1. body-centered cubic Ta (110)/rhombohedral ZnPtF6 (01-12) contact: r2SCAN+rVV10 with HSE06 band edges (remark: this method failed a lab check: a barrier's change between two metals on one substrate) electron injection barrier 0.663 eV, hole injection barrier 3.60 eV
2. CaPd5P (space group P4/mmm): r2SCAN meta-GGA bulk resistivity times mean free path along the axis where the product is largest 24.4 ×10⁻¹⁶ Ω m²
3. Sr2Al2Sn3 (space group C2/m): SevenNet-l3i5 (machine-learned potential) atomic volume 28 Å³ per atom
4. Sr2MgBiSb (space group Cmc21), C substituting for Bi, under the most favorable growth conditions for the defect: r2SCAN+rVV10 with HSE06 band edges (remark: further charges may be stable) energy of formation for net charge 0 with the electron chemical potential at the VBM 2.78 eV, energy of formation for net charge -1 with the electron chemical potential at the VBM 3.13 eV